Computed values

Within r2SCAN, quasi-harmonic to first order, chalcopyrite ZnGeP2 (I-42d) is found to have an α$_{V}$/3 at 300 K (r2SCAN) of 6.4 10⁻⁶/K, an average linear thermal expansion coefficient from 300 to 1000 K calculated with r2SCAN of 7.3 10⁻⁶/K, a Grüneisen γ (300 K, r²SCAN) of 0.87, a constant-volume thermal pressure coefficient at 300 K from the r2SCAN functional of 1.59 MPa/K, a r2SCAN lattice thermal expansion coefficient (1/a)(da/dT) at 300 K of 7.1 10⁻⁶/K and a linear thermal expansion coefficient along the b axis at 300 K (r2SCAN) of 7.1 10⁻⁶/K. In experiments on it, the linear thermal expansion coefficient is 7.8 10⁻⁶/K (tetragonal, single crystal, along a) and the linear thermal expansion coefficient is 5 10⁻⁶/K (tetragonal, single crystal, along c).